Simulation summary

1. rhombohedral SrIn2SnBr6 (R3): r2SCAN+rVV10 shortest Sn–Br bond length 2.91 Å, shortest Sr–Br bond length 3.02 Å, shortest In–Br bond length 3.22 Å
2. orthorhombic Cs2H2Cl3F (Fmm2): r2SCAN+rVV10 shortest H–F bond length 0.99 Å, shortest H–Cl bond length 1.55 Å, shortest Cs–F bond length 3.42 Å
3. monoclinic Ta3SCl7 (Cm): r2SCAN+rVV10 shortest Ta–S bond length 2.39 Å, shortest Ta–Cl bond length 2.40 Å
4. tetragonal CaPd2P2 (P4/nmm): DFT-r2SCAN shortest Pd–P bond length 2.35 Å, shortest Ca–P bond length 3.18 Å
5. orthorhombic GdNi(SO4)(OH)3 (Pnma): r2SCAN+U shortest H–O bond length 0.97 Å, shortest S–O bond length 1.47 Å, shortest Ni–O bond length 2.02 Å, shortest Gd–O bond length 2.32 Å
6. PuCoSbH (P3m1): DFT-r2SCAN shortest Co–H bond length 1.62 Å, shortest Pu–H bond length 2.50 Å, shortest Co–Sb bond length 2.54 Å
7. monoclinic K3ErSc2S6 (C2/m): DFT-r2SCAN shortest Sc–S bond length 2.63 Å, shortest Er–S bond length 2.71 Å, shortest K–S bond length 3.11 Å
8. trigonal RbSrNpCl6 (P-31c): r2SCAN+rVV10 shortest Np–Cl bond length 2.75 Å, shortest Sr–Cl bond length 2.88 Å, shortest Rb–Cl bond length 3.25 Å
9. triclinic C10H18AgN3O6 (P-1): r2SCAN+rVV10 shortest Ag–N bond length 2.21 Å
10. orthorhombic AuTa2S4 (Imm2): DFT-r2SCAN shortest Au–S bond length 2.29 Å, shortest Ta–S bond length 2.46 Å
11. monoclinic LaTaO4 (lanthanum tantalate) (C2/c): DFT-r2SCAN shortest Ta–O bond length 1.86 Å, shortest La–O bond length 2.43 Å
12. rhombohedral Lu2(SO4)3 (R-3c): DFT-r2SCAN shortest S–O bond length 1.47 Å, shortest Lu–O bond length 2.18 Å
13. tetragonal Cu5In (P4/mmm): DFT-r2SCAN shortest Cu–Cu bond length 2.49 Å, shortest Cu–In bond length 2.76 Å
14. tetragonal SrIrZnSn2 (P4/nmm): DFT-r2SCAN shortest Ir–Sn bond length 2.61 Å, shortest Zn–Sn bond length 2.78 Å, shortest Sr–Sn bond length 3.47 Å
15. rhombohedral Ag7SnTe6 (R3): r2SCAN+rVV10 shortest Ag–Te bond length 2.80 Å, shortest Ag–Ag bond length 2.83 Å, shortest Sn–Te bond length 3.02 Å
16. monoclinic Pd8Sb2As (C2/m): DFT-r2SCAN shortest Pd–As bond length 2.49 Å, shortest Pd–Sb bond length 2.62 Å